Task: estimate the HSE result for Ca2Rh3IrSi4 [P-4m2].
Answer: calculated energy gap 0.0 eV

Task: estimate the TM result for C6H8B2O4 [P-1].
Answer: effective mass of electrons 1.63 m0

Q: What does GGA-PBEsol give for a neutral Ti vacancy defect (next to 4 Ti and 12 Zn) in ordered Hf0.25Ti0.75Zn2 [P3m1] (36-atom cell, chemical potentials of the pure elements)?
A: The formation energy E_f is 2.3 eV.

Q: What does r2SCAN+rVV10 give for C11H13N2O5PZn [P2_1]?
A: The shear modulus of elasticity is 7.6 GPa, the elastic modulus is 20.1 GPa, the Poisson's ratio is 0.32, the theoretical density is 1.84 g/cc, the bulk modulus B is 18.4 GPa and the universal anisotropy index A^U is 4.5.